Calculated properties

DFT-r2SCAN run on NbRuPtZn in I-4m2 finished: magnitude of e²qQ/h at the Ru site = 33.2 MHz, position of the highest-frequency peak in the ruthenium NQR spectrum = 9.96 MHz, zinc electric field gradient (V_zz) = -0.05 ×10²¹ V/m², η_Q(Zn) = 0.00
r2SCAN+rVV10 with HSE06 band edges run on Fm-3m CaS(100)/C2/c Ba2ZnO3(001) heterostructure finished: barrier height for holes going from CaS to Ba2ZnO3 = 0.523 eV, barrier height for electrons going from Ba2ZnO3 to CaS = -0.551 eV
DFT-r2SCAN run on SrWO2N in P1 finished: orbital-resolved DOS at E_F for Sr 4d (eV⁻¹ per Sr atom) = 0.028, orbital-resolved DOS at E_F for W 5d (eV⁻¹ per W atom) = 0.55, orbital-resolved DOS at E_F for O 2p (eV⁻¹ per O atom) = 0.054, orbital-resolved DOS at E_F for N 2p (eV⁻¹ per N atom) = 0.055
DFT (LDA) run on PoCl in C2/m, (001) in-plane biaxial strain of +2.25%, no out-of-plane cell relaxation (remark: doubtful: it relaxed to a cell whose proportions differ from the given one's by over 8%; without LO-TO splitting) finished: highest optical phonon frequency at Γ = 195 cm-1
DFT-HSE06 run on wurtzite ZnO in P63mc, Mo on Zn's site finished: average phonon energy ⟨ħω⟩ for electron trapping at a defect of charge +3 = 80 meV, classical barrier for nonradiative electron capture in the +3 charge state = 0.08 eV
DFT-r2SCAN run on CaAgPO4 in I-4 finished: lowest q = 0 optical phonon frequency ν_opt (minus sign if imaginary) = 68.90 cm-1, mean high-frequency relative permittivity = 2.644, n_∞ (orientational average) = 1.626, birefringence n_∥ − n_⊥ relative to the optic axis = -0.015
r2SCAN+U run on TmVO3 in Pnma, at 600 kelvin finished: ω at 50% κ_ph accumulation = 62 cm-1, ω at 90% κ_ph accumulation = 308 cm-1
DFT-r2SCAN run on fluorite-type CrO2 in Fm-3m finished: calculated density = 5.468 g/cm³, mean NN distance = 2.023 angstrom, lattice parameter a = 4.673 angstrom, average of the 8 shortest interatomic distances from the Cr site = 2.023 angstrom; vs measured: CrO2 (tetragonal, P42/mnm): density = 4.89 g/cm³ (298 K)
r2SCAN+rVV10 run on P4/mbm Hf3Ge2(100) on top of Pnma CsPbBr3(010) (remark: this method failed a lab check: work of separation) finished: interfacial work of separation = 1.84 J/m^2
DFT-r2SCAN run on ABW-type RbAlSiO4 finished: Rb 4p electron count per atom (filled states) = 6.0, centre of gravity of the occupied Rb 4p states with respect to the top of the valence band = -8.69 eV, Al 3p electron count per atom (filled states) = 0.7, centre of gravity of the occupied Al 3p states with respect to the top of the valence band = -3.55 eV, Si 3p electron count per atom (filled states) = 0.9, centre of gravity of the occupied Si 3p states with respect to the top of the valence band = -3.90 eV
r2SCAN+rVV10 run on inverse perovskite Nd3SnN finished: density of states at the Fermi level = 0.57 per eV per atom
r2SCAN0 run on cubic thallium manganese chloride finished: volume per atom = 25.4 Å³/atom
DFT-r2SCAN run on BaRhPdAs2 in I-4m2 finished: volume per atom = 22.2 Å³/atom
DFT-r2SCAN run on Y11Pd4Zn9 in Cmmm finished: formation energy per atom = -0.55 eV atom⁻¹
DFT-r2SCAN run on Hf6GaP2 in P-62m, (10-10) surface, 18.5 Å film finished: electronic DOS in a window of about ±0.2 eV centered on the Fermi energy = 0.586 states/eV per atom
r2SCAN+rVV10 run on BaCaMgSbAs in Cmc21 finished: barium electric field gradient (V_zz) = -3.14 ×10²¹ V/m², η_Q(Ba) = 0.14, magnitude of e²qQ/h at the Ba site = 17.9 MHz, position of the highest-frequency peak in the barium NQR spectrum = 8.99 MHz, calcium electric field gradient (V_zz) = 1.49 ×10²¹ V/m², η_Q(Ca) = 0.66
DFT-r2SCAN run on Mg2Ir2B in Cmmm finished: total DOS at the Fermi energy calculated with SOC = 0.17 per eV per atom, E_coh (SOC) = 4.98 eV atom⁻¹
r2SCAN+rVV10 run on Li2SeO3 in P-1 finished: E_hull = 0.0 meV atom⁻¹, cohesive energy E_c = 4.14 eV atom⁻¹, calculated density = 3.25 g/cm³
r2SCAN+rVV10 run on LiNbO3(11−20) (lithium niobate type)/TiN(001) interface finished: interface distance d_int = 1.92 angstrom
r2SCAN+U run on Li4Co3Mn(PO4)4 in Pm finished: net magnetization = 0.07 μ_B/atom
DFT-PBEsol run on LaCu2Au in P4/mmm finished: lowest q = 0 optical phonon frequency ν_opt (minus sign if imaginary) = -87.96 cm-1
DFT-r2SCAN run on In5AlN3As3 in P3m1 finished: formation energy per atom = -0.03 eV atom⁻¹
r2SCAN+rVV10 run on Co2AuTa4Se12 in C2/m finished: total DOS at the Fermi energy calculated with SOC = 0.22 per eV per atom
DFT-HSE06 run on Ho2O2(CN2) in P-3m1 finished: high-frequency dielectric constant = 3.68, index of refraction = 1.92, Δn = 0.290, normal-incidence reflectivity from ε_∞ = 0.099, electronic polarizability volume = 10.7 Å³ per formula unit
r2SCAN+rVV10 with HSE06 band edges run on I222 Ag2BaSnS4(001)/F-43m InSb(110) heterostructure finished: barrier height for holes going from Ag2BaSnS4 to InSb = -0.369 eV, barrier height for electrons going from InSb to Ag2BaSnS4 = 0.863 eV
DFT-HSE06 run on Mn2HfGe4O12 in P4/nbm finished: computed VBM–CBM gap = 3.34 eV
DFT-r2SCAN run on Ca2Au6In3 in Cmmm finished: Au 5d electron count per atom (filled states) = 9.7, occupied Au 5d band center relative to the Fermi level = -4.62 eV, In 5s electron count per atom (filled states) = 1.5, occupied In 5s band center relative to the Fermi level = -5.12 eV, In 5p electron count per atom (filled states) = 2.1, occupied In 5p band center relative to the Fermi level = -3.28 eV
r2SCAN with spin–orbit coupling run on Cd4TeSe3 in R3m, electrons (remark: The undoped crystal's own electrons and holes change the coefficient by 10 μV/K or more up to 10¹⁸ per cm³ at 600 K and up to 10¹⁹ at 900 K, and the second set's often at heavier doping and lower temperature too. Those values hang on the gap, and on giving electrons and holes the same relaxation time. r2SCAN usually makes a gap too narrow. HSE06 gives these bands a gap of 0.63 eV) finished: highest power factor normalised by the relaxation time at 300 K = 1.1 ×10¹⁰ W/(m K² s), highest power factor normalised by the relaxation time at 600 K = 3.1 ×10¹⁰ W/(m K² s), highest power factor normalised by the relaxation time at 900 K = 5.7 ×10¹⁰ W/(m K² s)
DFT-HSE06 run on hexagonal germanium dioxide, substitutional Al impurity at the Ge site adjacent to a substitutional N impurity at the O site (remark: Al_Ge–N_O(+2) has rearranged away from the named sites; the host may rearrange around Al_Ge–N_O(+2); shallow levels aren't counted) finished: highest stable charge state = 2 e
DFT-HSE06 run on 4H-silicon carbide in P63mc, substitutional S impurity at the C site adjacent to an interstitial O atom finished: pairing energy (S(C)^{2+} + O(i)^{2-} → (S(C)-O(i))^{0}, positive = bound) = 2.06 eV
AMSET without the carriers' screening of phonons (r2SCAN's bands fitted to HSE06's, with spin-orbit coupling) run on ordered CdSb0.5As0.5 in Pca21, temperature: 600, bands: hse06, carriers: holes, doping: 19 finished: AMSET hole drift mobility at T = 600 K = 98 cm2/V·s, hole drift mobility along the second-best axis at T = 600 K from AMSET = 62 cm2/V·s, POP share of the total hole scattering rate at 600 K (pure crystal) = 98 %, Fröhlich scattering rate for holes in the pristine material at 600 K = 55.8 per ps, AMSET carrier mobility at a p-type doping level of 10¹⁹ cm⁻³ and T = 600 K = 85 cm2/V·s, electrical conductivity σ computed with AMSET for 10¹⁹ cm⁻³ hole doping at 600 K = 138 S/cm
DFT-r2SCAN run on MoMnFe in R-3m finished: ⟨V_Bader⟩(Mo) = 15.5 Å³, ⟨V_Bader⟩(Mn) = 11.4 Å³, ⟨V_Bader⟩(Fe) = 11.7 Å³